DFT results

Calculations on LuSbI₆ (No. 5) with r2SCAN+rVV10 shifted to the HSE06 gap yield an E_onset (direct absorption, α = 1/μm) of 3.12 eV, a calculated energy difference ΔE (absorption onset minus band gap) of 0.10 eV, an E_onset (direct absorption, α = 10/μm) of 3.23 eV, a coefficient of direct absorption for 589 nm light of 0.00 per μm and an ideal solar cell efficiency for a 0.5 μm thick absorber with direct absorption only of 3.1 %.
Calculations on Ba₃VB₃O₉ (No. 148) with r2SCAN+U shifted to the HSE06 gap yield an E_onset (direct absorption, α = 1/μm) of 4.84 eV, a calculated energy difference ΔE (absorption onset minus band gap) of 1.70 eV, an E_onset (direct absorption, α = 10/μm) of 7.02 eV, a coefficient of direct absorption for 589 nm light of 0.00 per μm and an ideal solar cell efficiency for a 0.5 μm thick absorber with direct absorption only of 0.2 %.
Calculations on Al₂VF₉ (aluminum vanadium fluoride) (No. 164) with r2SCAN+U shifted to the HSE06 gap yield an E_onset (direct absorption, α = 1/μm) of 3.75 eV, a calculated energy difference ΔE (absorption onset minus band gap) of 0.17 eV, an E_onset (direct absorption, α = 10/μm) of 7.23 eV, a coefficient of direct absorption for 589 nm light of 0.00 per μm and an ideal solar cell efficiency for a 0.5 μm thick absorber with direct absorption only of 0.3 %.
With r2SCAN shifted to the HSE06 gap, we obtain for SrCa₂MoN₄ (strontium calcium molybdenum nitride) (No. 61) an E_onset (direct absorption, α = 1/μm) of 3.52 eV, a calculated energy difference ΔE (absorption onset minus band gap) of 0.07 eV, an E_onset (direct absorption, α = 10/μm) of 3.66 eV, a coefficient of direct absorption for 589 nm light of 0.00 per μm and an ideal solar cell efficiency for a 0.5 μm thick absorber with direct absorption only of 1.2 %.
Calculations on KCoO₂ (potassium cobalt oxide) (No. 122) with r2SCAN+U shifted to the HSE06 gap yield an E_onset (direct absorption, α = 1/μm) of 2.78 eV, a calculated energy difference ΔE (absorption onset minus band gap) of 0.01 eV, an E_onset (direct absorption, α = 10/μm) of 3.09 eV, a coefficient of direct absorption for 589 nm light of 0.00 per μm and an ideal solar cell efficiency for a 0.5 μm thick absorber with direct absorption only of 6.8 %.
With r2SCAN shifted to the HSE06 gap, we obtain for Tl₂HfW₃O₁₂ (thallium hafnium tungsten oxide) (No. 166) an E_onset (direct absorption, α = 1/μm) of 4.20 eV, a calculated energy difference ΔE (absorption onset minus band gap) of 0.19 eV, an E_onset (direct absorption, α = 10/μm) of 4.60 eV, a coefficient of direct absorption for 589 nm light of 0.00 per μm and an ideal solar cell efficiency for a 0.5 μm thick absorber with direct absorption only of 0.0 %.
With r2SCAN shifted to the HSE06 gap, we obtain for Ca2GaRhO5 (Cmc21) an E_onset (direct absorption, α = 1/μm) of 3.46 eV, a calculated energy difference ΔE (absorption onset minus band gap) of 0.14 eV, an E_onset (direct absorption, α = 10/μm) of 3.74 eV, a coefficient of direct absorption for 589 nm light of 0.00 per μm and an ideal solar cell efficiency for a 0.5 μm thick absorber with direct absorption only of 1.5 %.